First-principles data

* Cs7Cu7O12(O2)2 (C2/m), temperature: 300: Boltzmann equation in r²SCAN+U r2SCAN+U direction-averaged lattice thermal conductivity κL at 300 K 0.68 W/m-K, minimum over directions of the lattice thermal conductivity κl at 300 K from Boltzmann transport using r2SCAN with a Hubbard U correction 0.52 W/m-K, κL,max/κL,min at 300 K from the r²SCAN+U phonon BTE 1.55
* NiGeTeO6 (P312, No. 149), temperature: 300: Boltzmann equation in r²SCAN+U (remark: without scattering by spins) r2SCAN+U direction-averaged lattice thermal conductivity κL at 300 K 14.4 W/m-K, minimum over directions of the lattice thermal conductivity κl at 300 K from Boltzmann transport using r2SCAN with a Hubbard U correction 10.82 W/m-K, κL,max/κL,min at 300 K from the r²SCAN+U phonon BTE 1.50